Computed values

According to PBE+D3(BJ), Hf2TiSe6 (space group R-3) has a cell volume (hexagonal axes, Z = 3) of 621.6 Å³.
At the rev-vdW-DF2 level, CdGeI$_4$ (space group C2/m, No. 12) shows a cell volume (Z = 2) of 430.6 Å³ and a volume per atom of 35.88 Å³.
At the PBEsol level, YScAg$_3$ (space group Cmcm, No. 63) shows a cell volume (Z = 4) of 402.4 Å³.
At the PBEsol level, Ba2AuCu (space group Amm2) shows a cell volume (Z = 2) of 250.9 Å³.
According to r2SCAN+rVV10, HfVTe$_4$ (space group P2/m, No. 10) has a cell volume of 174.6 Å³ and a number of formula units Z of 1.
According to r2SCAN, NaNbN$_2$ (space group R-3m, No. 166) has a cell volume (hexagonal axes, Z = 3) of 142.9 Å³ and a volume per atom of 11.91 Å³.
At the PET-OMat-S+D3(BJ) (machine-learned potential) level, Na$_2$AuCoO$_4$ (space group Pm, No. 6) shows a cell volume of 110.8 Å³ and a number of atoms in the cell of 8.
At the r2SCAN level, Os$_2$IrAl$_4$ (space group I4/mmm, No. 139) shows a cell volume of 190.1 Å³ and a number of formula units Z of 2.